First-principles data

- Sc6PdSb2 (P-62m): r²SCAN scandium 3d density of states at the Fermi energy per eV per scandium atom 0.90, palladium 4d density of states at the Fermi energy per eV per palladium atom 0.12, antimony 5s density of states at the Fermi energy per eV per antimony atom 0.010, antimony 5p density of states at the Fermi energy per eV per antimony atom 0.066
- Cu5Zn7 (C2/m): r²SCAN copper 3d density of states at the Fermi energy per eV per copper atom 0.076, zinc 3d density of states at the Fermi energy per eV per zinc atom 0.007
- TaRh2Zn (I4/mmm): r²SCAN tantalum 5d density of states at the Fermi energy per eV per tantalum atom 0.73, rhodium 4d density of states at the Fermi energy per eV per rhodium atom 0.71, zinc 3d density of states at the Fermi energy per eV per zinc atom 0.008
- U4RhGa12 (Im-3m): r²SCAN uranium 6d density of states at the Fermi energy per eV per uranium atom 0.24, uranium 5f density of states at the Fermi energy per eV per uranium atom 0.55, rhodium 4d density of states at the Fermi energy per eV per rhodium atom 0.19, gallium 4s density of states at the Fermi energy per eV per gallium atom 0.014, gallium 4p density of states at the Fermi energy per eV per gallium atom 0.094
- CoGa2 (I4/mmm): r²SCAN cobalt 3d density of states at the Fermi energy per eV per cobalt atom 0.69, gallium 4s density of states at the Fermi energy per eV per gallium atom 0.023, gallium 4p density of states at the Fermi energy per eV per gallium atom 0.18
- Sm3Cu4Ge4 (Immm): r²SCAN samarium 5d density of states at the Fermi energy per eV per samarium atom 0.32, copper 3d density of states at the Fermi energy per eV per copper atom 0.086, germanium 4s density of states at the Fermi energy per eV per germanium atom 0.011, germanium 4p density of states at the Fermi energy per eV per germanium atom 0.18
- MgTi2CoIr2Ga2 (P-4m2): r²SCAN titanium 3d density of states at the Fermi energy per eV per titanium atom 0.82, cobalt 3d density of states at the Fermi energy per eV per cobalt atom 0.56, iridium 5d density of states at the Fermi energy per eV per iridium atom 0.25, gallium 4s density of states at the Fermi energy per eV per gallium atom 0.018, gallium 4p density of states at the Fermi energy per eV per gallium atom 0.26
- Pd4AlGe (Pmc21): r²SCAN palladium 4d density of states at the Fermi energy per eV per palladium atom 0.15, aluminum 3p density of states at the Fermi energy per eV per aluminum atom 0.22, germanium 4s density of states at the Fermi energy per eV per germanium atom 0.036, germanium 4p density of states at the Fermi energy per eV per germanium atom 0.28
- Pd6CuIn (P4/mmm): r²SCAN palladium 4d density of states at the Fermi energy per eV per palladium atom 1.02, copper 3d density of states at the Fermi energy per eV per copper atom 0.22, indium 5s density of states at the Fermi energy per eV per indium atom 0.11, indium 5p density of states at the Fermi energy per eV per indium atom 0.19
- TiPo (P63/mmc): r²SCAN titanium 3d density of states at the Fermi energy per eV per titanium atom 1.23, polonium 6p density of states at the Fermi energy per eV per polonium atom 0.11
- MgRuGe2 (Cmcm): r²SCAN ruthenium 4d density of states at the Fermi energy per eV per ruthenium atom 0.56, germanium 4s density of states at the Fermi energy per eV per germanium atom 0.038, germanium 4p density of states at the Fermi energy per eV per germanium atom 0.12
- YNiRuB2 (I-4m2): r²SCAN yttrium 4d density of states at the Fermi energy per eV per yttrium atom 0.47, nickel 3d density of states at the Fermi energy per eV per nickel atom 0.15, ruthenium 4d density of states at the Fermi energy per eV per ruthenium atom 0.41, boron 2p density of states at the Fermi energy per eV per boron atom 0.17